At the r2SCAN level, Mg2FeH4 (Cmcm) shows a unit cell volume (28 atoms) of 251.4 Å³.